AlPtAuMg in F-43m / r²SCAN / unit cell volume (Z = 4) 250.7 Å³
IrLi4H4 in I4/m / r2SCAN+rVV10 / unit cell volume 160.4 Å³ / number of atoms in the cell 18
CsCl-type InRh in Pm-3m / HISS / unit cell volume (Z = 1) 32.26 Å³
MoTa2Te6 in P-6m2 / r2SCAN+rVV10 / unit cell volume 250.0 Å³ / number of atoms in the cell 9
NbAu8 in I4/mmm / PET-OMAD-S (machine-learned potential) / unit cell volume 306.4 Å³ / number of formula units Z 2
NiSb2 in Pnnm / r²SCAN / unit cell volume (6 atoms) 127.0 Å³ / volume per atom 21.17 Å³
Hf4InN3 in P63/mmc / r²SCAN / unit cell volume (16 atoms) 225.8 Å³
GeSn5N8 in Pm / PBE / unit cell volume 227.3 Å³ / number of formula units Z 1 / volume per atom 16.23 Å³